At the r²SCAN level, Bi6PbO12 in P-1, no. 2 shows a density of 9.21 g/cm³, an energy above competing phases of 25 meV/atom and a cohesive energy of 3.83 eV/atom. According to r2SCAN+rVV10, VMn2Te5 in P-1, no. 2 has a net magnetic moment of 1.15 μB per atom. At the r²SCAN level, Al2SrBaGe2 in P-3m1, no. 164 shows a plasma energy (a) of 3.9 eV and a plasma energy (c) of 2.7 eV. At the r²SCAN level, Mo3Ti3Sb2 in R32, no. 155 shows a states at the Fermi level of 0.48 per eV per atom. According to PBEsol, CaRhH3 in Pm-3m has a shear modulus of 54 GPa and a Young's modulus of 140 GPa. At the HSE06 with spin–orbit coupling level, electrons in AgCuGa2Te2Se2 in C2 shows a Seebeck coefficient at 300 K (doping 1e+18 per cm³) of -219 μV/K, a Seebeck coefficient at 300 K (doping 1e+19 per cm³) of -75 μV/K and a Seebeck coefficient at 300 K (doping 1e+20 per cm³) of -36 μV/K. According to r2SCAN+U, Ni13Zn3O16 in P4/mmm, no. 123 has a shear modulus of 102 GPa and a Young's modulus of 263 GPa. At the r2SCAN+rVV10 level, GaIn3Te4 in I-42m, no. 121 shows an electrons per atom (filled shells, Te 5s) of 1.7, a band centre from the Fermi level (filled shells, Te 5s) of -11.46 eV, an electrons per atom (filled shells, Te 5p) of 4.3 and a band centre from the Fermi level (filled shells, Te 5p) of -3.03 eV. According to r²SCAN, Pd2NdGe2 in I4/mmm, no. 139 has a states at the Fermi level of 0.48 per eV per atom. At the r2SCAN+rVV10 level, P6322 Ni3N(10-11) on Pm-3m RuAl(110) shows a work of separation of 4.20 J/m², a shortest distance across of 2.21 Å and a contact potential of -0.31 eV. At the r2SCAN with HSE06 band edges level, O vacancy in Ca2ZnO3 in Cmc21 (site 4a at 0 0.37 0.05) (remark: further charges may be stable) shows a zero phonon line (hole capture at charge +1) of 2.45 eV, a relaxation energy (hole capture at charge +1) of 1.24 eV, a mean phonon energy (hole capture at charge +1) of 38 meV, a lower bound on the Huang Rhys factor (hole capture at charge +1) of 32.5, a classical barrier to nonradiative capture (hole capture at charge +1) of 0.29 eV and an emission peak if radiative (hole capture at charge +1) of 1.21 eV. At the r²SCAN level, dilute Nb incorporated on the Ta sublattice (Nb_Ta) in anti-CdI2-type ditantalum carbide shows a heat of solution at saturation of 0.01 eV and a change of volume of 0.2 Å³ per solute atom.